compound & symmetry & system & functional & remark & result \\
\hline
Ca$_2$Au$_3$Al$_4$Si$_2$ & Cmmm, no. 65 & - & r²SCAN & - & volume-normalised absorption cross-section of a small spherical particle in water over 400–700 nm 20 μm²/μm³; volume-normalised absorption cross-section of a small spherical particle in water over 700–1350 nm 7.4 μm²/μm³ \\
AgCdAlF6 & P-31c & - & r2SCAN shifted to the HSE06 gap & - & static refractive index n(0) 1.49; electronic dielectric constant 2.22; n at 589 nm 1.50; Δn(λ → ∞) 0.022; Δn(589 nm) 0.023; Abbe value 68 \\
TiCu$_4$ & Pnma, no. 62 & - & r²SCAN & - & mean atoms-in-molecules (AIM) charge on Ti 1.41 e; mean atoms-in-molecules (AIM) charge on Cu -0.35 e \\
Cr₂TcS₄ & C2/m & - & r²SCAN & - & compression modulus 97 GPa \\
LaBiGa$_2$O$_6$ & R3, no. 146 & - & GGA-PBEsol & - & compression modulus 153 GPa \\
Mn$_6$Rh$_5$Au & Immm, no. 71 & - & r²SCAN & - & calculated band-gap energy (incl. SOC) 0.00 eV \\
cubic Cu$_3$VS$_4$(110) on trigonal SiO$_2$(10$\bar{1}$0) & - & - & r2SCAN+rVV10 & - & shortest nearest-neighbor distance across the interface 1.81 Å \\
I41/a BaWO4(001) on F-43m InP(110), fit 2 & - & - & r2SCAN+rVV10 & - & work of separation 0.563 J m⁻²; shortest nearest-neighbor distance across the interface 2.31 Å; potential step due to the interface dipole -0.821 eV \\
CoIrTe₄ & P2/m & - & r2SCAN+rVV10 & - & mean atoms-in-molecules (AIM) basin volume for Co 12.3 Å³; mean atoms-in-molecules (AIM) basin volume for Ir 20.1 Å³; mean atoms-in-molecules (AIM) basin volume for Te 27.1 Å³ \\
C14H18BrF2NO3 & P21 & - & r2SCAN+rVV10 & - & electron effective mass along the a axis 2.7 m0; conduction-band effective mass along b 22 m0 \\
Y$_4$SbS$_3$ & Cmmm, no. 65 & - & r²SCAN & - & calculated band-gap energy (incl. SOC) 0.00 eV \\
Sr$_3$Cu$_2$O$_4$Cl$_2$ & I4/mmm, no. 139 & - & r²SCAN & - & calculated bandgap 0.4 eV \\
Pb$_3$SI$_3$Br & P2$_1$/m, no. 11 & - & r2SCAN shifted to the HSE06 gap+SOC & - & n(589 nm) at 15° from c 2.93; refractive index for 589 nm light polarised at an angle of 24° to the a-axis 3.09; refractive index n along [010] at λ = 589 nm 3.13 \\
InIrSe$_3$ & R$\bar{3}$, no. 148 & - & HSE06+SOC & - & n$_i$(600 K) 6.7e+16 per cm³; n$_i$(900 K) 1.4e+18 per cm³ \\
AgCoSe$_4$ & P2/m, no. 10 & - & r²SCAN & - & plasma frequency ω$_p$ 1.52 eV; rms electron group velocity at E$_F$ 2.97 ×10⁵ m/s; ρλ 67.6 ×10⁻¹⁶ Ω m²; minimum plasma energy ħω_p 0.74 eV; largest intraband plasma frequency 1.84 eV; ρλ along the most favorable axis 47.4 ×10⁻¹⁶ Ω m² \\
RbCsMgCl4 & I4mm & - & GGA-PBEsol & - & lowest ω$_{opt}$(Γ) (< 0 if imaginary) 48.83 cm-1; average ε$_∞$ 2.726; directionally averaged long-wavelength refractive index 1.651; Δn (n$_e$ − n$_o$) -0.016 \\
nickel(III) fluoride & R$\bar{3}$, no. 148 & at T = 600 K & r2SCAN+U & - & phonon frequency at 50% of cumulative κ$_{lat}$ (grain size 100 nm) 83 cm-1; phonon frequency at 90% of cumulative κ$_{lat}$ (grain size 100 nm) 157 cm-1 \\
Ga$_3$AlP$_4$ & I$\bar{4}$2m, no. 121 & - & r²SCAN & - & dω/dP of the highest-frequency phonon 6.8 cm-1/GPa; mode Grüneisen parameter γ of the highest optical phonon 1.35; lowest mode Grüneisen constant from 50 cm-1 upwards -0.8; bulk modulus of elasticity 89 GPa \\
Sm$_2$ErYP$_4$ & P2/m, no. 10 & neutral Er vacancy ($\mathrm{V_{Er}}$), erbium chemical potential at its upper limit & r²SCAN & - & defect formation energy without geometry optimisation 7.86 eV \\
EuPdTl$_2$ & Cmcm, no. 63 & - & r²SCAN & - & formation enthalpy -0.5 eV/atom \\
Ag$_3$HBr$_4$ & P2$_1$, no. 4 & - & r2SCAN+rVV10 & - & energy spacing of the two uppermost valence bands 0.24 eV \\
Fr$_3$HI$_2$ & P$\bar{3}$m1, no. 164 & - & HSE06+BSE & - & binding energy of the first direct exciton 0.940 eV; excitation energy of the lowest-lying bright excitonic state 2.808 eV; refractive index at 589 nm including excitonic effects 2.012 \\
SrPbSO$_6$ & P312, no. 149 & - & HSE & - & calculated bandgap 3.2 eV \\
Co3Si2 & P-3m1 & - & r²SCAN & - & compression modulus 222 GPa \\
Y$_{10}$Ga$_3$Te$_3$ & P$\bar{6}$2m, no. 189 & - & r²SCAN & - & rigidity modulus 40.3 GPa; Young modulus 100 GPa; Poisson ratio 0.24; calculated density 5.75 g/cm³; bulk modulus B 64.6 GPa; elastic anisotropy (universal index) 0.06 \\
orthorhombic TiP$_2$S$_6$(110) on TiO$_2$(110) [P4$_2$/mnm] & - & - & r2SCAN+rVV10 & - & work of separation 0.0934 J m⁻²; shortest nearest-neighbor distance across the interface 1.62 Å; potential step due to the interface dipole 0.134 eV \\
hexagonal InGaO$_3$(0001) with a cubic YMg(100) overlayer & - & - & r2SCAN+rVV10 with HSE06 band edges & this method failed a lab check: a barrier's change between two metals on one substrate & Φ$_{Bn}$ -0.542 eV; Φ$_{Bp}$ 3.84 eV \\
La$_3$ZnGaSe$_7$ & P6$_3$, no. 173 & antisite Ga on the Zn sublattice ($\mathrm{Ga_{Zn}}$), at the defect's most favorable μ limit & r2SCAN+rVV10 with HSE06 band edges & - & midgap formation energy 0.42 eV \\
defect chalcopyrite mercury gallium sulfide & I$\bar{4}$, no. 82 & p-type conduction & HSE06+SOC & - & Seebeck coefficient S at T = 900 K and doping concentration 1e+18 cm⁻³ 802 μV K⁻¹; Seebeck coefficient S at T = 900 K and doping concentration 1e+19 cm⁻³ 603 μV K⁻¹; Seebeck coefficient S at T = 900 K and doping concentration 1e+20 cm⁻³ 406 μV K⁻¹; Seebeck coefficient S at T = 900 K and doping concentration 1e+21 cm⁻³ 212 μV K⁻¹ \\
hafnium zirconate & Pc, no. 7 & complex of Ta substituting for Hf and F substituting for O ($\mathrm{Ta_{Hf}}$–$\mathrm{F_{O}}$), chemically ordered alloy & r²SCAN & - & (2+/1+) CTL above the VBM 3.74 eV; (1+/2-) CTL above the VBM 4.07 eV \\
ZnAl$_2$Te$_2$Se$_2$ & P1, no. 1 & at T = 600 K & r2SCAN+rVV10 & - & lattice heat conductivity 3.5 W/m·K; isotopically pure lattice thermal conductivity 3.6 W/m·K; lattice thermal conductivity κ$_L$ for 100 nm grains 2.2 W/m·K; lattice contribution to the thermal diffusivity 2.3 mm²/s; C$_V$ 1.50 MJ/(m³ K); heat-capacity-weighted phonon–phonon linewidth in per cent of frequency 2.0 \\
monoclinic YTaO$_4$(001)/orthorhombic AlGaN$_2$(100) [wurtzite (11-20)] stack & - & - & r2SCAN+rVV10 with HSE06 band edges & - & VBO (film relative to the substrate) -1.28 eV; CBO (film relative to the substrate) -0.0348 eV \\